Mn2Co3Al (Cmmm); PBEsol+DMFT at 600 K with a fixed double counting, paramagnetic; Eg (DMFT, paramagnetic) 0.0 eV; maximum DMFT instantaneous local moment √⟨m_z²⟩ 3.45 μ_B; long-time local moment from DMFT 3.22 μ_B
orthorhombic Cu2CdGeSe4, selenium vacancy defect, site 4b at 0.23 0.85 0.86, in the growth that favours it most; r2SCAN with HSE06 band edges (remark: further charges may be stable); defect formation energy E^f for a mid-gap Fermi level 1.61 eV
P6/mmm ThNi2(10-10) on F-43m NbFeSb(110); r2SCAN+rVV10; shortest interatomic distance across the interface 2.36 angstrom; interface dipole (ID) 0.73 eV
Ti5Se4 (I4/m), iodine replacing selenium, 1 in 12; HSE06 hybrid DFT; density of states within about 0.4 eV of the Fermi energy 0.517 states/eV per atom
stannite Cu2ZnSiS4 (I-42m), mobile electrons; HSE06 + SOC; 300 K Seebeck coefficient when doped to 1e+18 carriers per cubic centimeter -315 μV K⁻¹; 300 K Seebeck coefficient when doped to 1e+19 carriers per cubic centimeter -137 μV K⁻¹; 300 K Seebeck coefficient when doped to 1e+20 carriers per cubic centimeter -41 μV K⁻¹
P4_2/nmc HfO2(001) with an I-42m Cu2ZnGeS4(001) overlayer; r2SCAN+rVV10; work of separation W_sep 0.91 J/m2; shortest interatomic distance across the interface 2.08 angstrom; interface dipole (ID) -0.15 eV
Mg2SeS(10-17) (R-3m), terminated by half a layer of S over Mg, from the bulk band edges; r2SCAN meta-GGA; surface electron affinity 3.06 eV
Y3BiO7 (Cmcm); r2SCAN meta-GGA; heat of formation -2.99 eV/atom
Sr2FeCuO4 (C2/m), 2 + 2 superlattice; DFT (PBEsol) (remark: not the ground state); heat of formation -1.91 eV/atom
Cs2Rb3Br5 (C2/m), Sr on Rb's site, site 2a at 0 0 0; r2SCAN+rVV10 with HSE06 band edges; transition level ε(+1/0) measured from the VBM 4.99 eV; transition level ε(+1/0) measured down from the CBM 0.21 eV
ScFeB4 (Pbam), neutral boron vacancy defect, site 4h at 0.11 0.55 0.5, B-rich; r2SCAN meta-GGA; formation energy E_f 1.90 eV
Zr3Pd4Bi2Sb2 (I-42m), holes; HSE06 + SOC; largest ratio of power factor to scattering time at 300 K 8.8 ×10¹⁰ W/(m K² s); largest ratio of power factor to scattering time at 600 K 21 ×10¹⁰ W/(m K² s); largest ratio of power factor to scattering time at 900 K 34 ×10¹⁰ W/(m K² s)
HfTiN2(0 0 1) (P4/mmm); r2SCAN meta-GGA; surface energy σ 1.63 J/m2
InTe-I, -2.4% biaxial strain in the (100) plane; r2SCAN meta-GGA; strain energy 6.174 meV per atom; average in-plane stress (σxx + σyy)/2 (tensile > 0) -1.275 GPa
anti-B-sesquioxide-type Mg3N2; HSE06 hybrid DFT; cell length a 13.22 angstrom; b-axis lattice constant 3.276 angstrom; lattice constant c 8.062 angstrom; density 2.931 g cm⁻³; avg. NN distance rNN 2.082 angstrom; interaxial angle β in the conventional cell 100.7 ° [measured: Mg3N2 (Ia-3): density = 2.7 g/cm³]
Zr2Mo3Cr (R-3m); DFT (PBEsol); density of states within about 0.4 eV of the Fermi energy 0.702 states/eV per atom; highest Γ-point phonon frequency of the simulation cell 339.4 cm^-1
Sr6Al7O16F (I-42d), lanthanum replacing strontium, site 8c at 0 0 0.3, in the growth that favours it most; r2SCAN with HSE06 band edges (remark: further charges may be stable); defect formation energy E^f for a mid-gap Fermi level -1.36 eV
ZrTi2Co (P4/mmm); r2SCAN meta-GGA; unscreened plasma frequency 4.18 eV; vF,rms 3.54 ×10⁵ m/s; ρλ 10.4 ×10⁻¹⁶ Ω m²; smallest intraband plasma frequency 3.63 eV; max. plasma freq. 4.43 eV; ρλ along the most favorable axis 9.55 ×10⁻¹⁶ Ω m²
Ti2Zr2O (P4/mmm), +1.6% biaxial strain in the (110) plane, other dimensions held; DFT (PBEsol); density of states within about 0.2 eV of the Fermi energy 1.103 states/eV per atom; strain energy 8.026 meV per atom; average in-plane stress (σxx + σyy)/2 (tensile > 0) 5.087 GPa
MgZrCo (Cmcm); BEEF-vdW; density of states within about 0.2 eV of the Fermi energy 0.680 states/eV per atom
YInTe2 (R-3m); HSE06 hybrid DFT; computed energy band gap 0.23 eV
RbLi2Ga2(BO3)3 (P2/c), at 300 K; r2SCAN meta-GGA; median group velocity vg of the heat carriers in the most thermally resistive direction 1.4 km/s
K2Cd(N3)4 (C2/m), mobile electrons; HSE06 + SOC; largest ratio of power factor to scattering time at 300 K 8.8 ×10¹⁰ W/(m K² s); largest ratio of power factor to scattering time at 600 K 12 ×10¹⁰ W/(m K² s); largest ratio of power factor to scattering time at 900 K 14 ×10¹⁰ W/(m K² s)
half-Heusler ZrPdSn; r2SCAN meta-GGA; density 8.18 g cm⁻³; signed distance to the hull of all other phases (positive above) -164 meV per atom; cohesive energy 5.21 eV/atom [measured: density = 8.32 g/cm³ (AgAsMg type, powder, X-ray density)]
a-Ta0.6Ge0.4O2.3 on GaN; dielectric-dependent PBE0 (remark: a learned potential made the glass); computed gate dielectric bandgap 6.258 eV
NASICON-type SrZr4(PO4)6, lithium replacing strontium; r2SCAN with HSE06 band edges (remark: further charges may be stable); E_ZPL (electron capture, initial charge 0) 5.03 eV; Franck–Condon shift for electron capture at charge 0 1.62 eV; ⟨ħω⟩ (e⁻ capture, initial q = 0) 79 meV; Huang–Rhys factor S (lower bound, electron capture, q = 0) 20.4; classical barrier for nonradiative electron capture in the 0 charge state 1.80 eV; emission peak energy for radiative electron capture in charge state 0 3.41 eV
Hf2Pt9Ga (P4/mmm); r2SCAN meta-GGA; C11 337 GPa; C12 199 GPa; C13 197 GPa; C33 333 GPa; C44 116 GPa; C66 122 GPa
PtCoO2 (R-3m), +3% biaxial strain in the (10-10) plane, other dimensions held; r2SCAN meta-GGA; lowest zone-centre optic mode frequency (negative when imaginary) 155.8 cm^-1
Ti2CoB2 (Cmmm); r2SCAN meta-GGA; Ti 3d contribution to N(EF) in states per eV per Ti atom 0.66; Co 3d contribution to N(EF) in states per eV per Co atom 0.38; B 2p contribution to N(EF) in states per eV per B atom 0.092
BeZn3Te4 (I-42m), (100) surface, 14.9 Å film; r2SCAN meta-GGA; valence band maximum below the vacuum level 5.68 eV
C6H18Si2S (C2/c); rVV10 (remark: doubtful); reciprocal of the direction-averaged inverse hole effective mass 5.510 m0
Ti6PdAu (Pm-3); r2SCAN meta-GGA; Ti spin moment magnitude (with SOC) 0.32 μ_B